Calculated properties

GdNi₁₂B₆ (R3̄m, #166); r2SCAN; energy above hull (E_hull) 0.0 meV atom⁻¹; E_coh 5.50 eV/atom; density of states at the Fermi energy 0.47 per eV per atom; unrenormalised electronic heat capacity coefficient 21.3 mJ/(mol K²); theoretical density 8.18 g cm⁻³
inverse trirutile Cr₂TeO₆; harmonic phonons in HSE06 (as a correction to r2SCAN's, with PBEsol+U's Born charges); phonon entropy at 298 K calculated with the HSE06 hybrid functional 124.2 J/(mol K); C_V (298 K, harmonic, HSE06) 153.9 J/(mol K); ω_upper/ω_lower of the lowest phonon gap (HSE06, 1 if none) 1.17; highest zone-centre mode wavenumber from HSE06 neglecting LO/TO splitting 811 1/cm; minimum phonon frequency ω_min from the HSE06 hybrid functional (negative if imaginary, otherwise 0) 0 1/cm; wavenumber of the lowest-lying q = 0 optical phonon at the HSE06 level (negative for an unstable mode) 140 1/cm
RhPt (R3̄m, #166); r2SCAN; energy above hull (E_hull) 20 meV atom⁻¹; E_coh 5.57 eV/atom; density of states at the Fermi energy 1.58 per eV per atom; unrenormalised electronic heat capacity coefficient 7.44 mJ/(mol K²); theoretical density 17.02 g cm⁻³; spin-orbit-corrected formation energy per atom -0.007 eV/atom
SrCaPdAg (F4̄3m, #216); r2SCAN; energy above hull (E_hull) 76 meV atom⁻¹; E_coh 3.12 eV/atom; density of states at the Fermi energy 0.52 per eV per atom; unrenormalised electronic heat capacity coefficient 4.88 mJ/(mol K²); theoretical density 5.59 g cm⁻³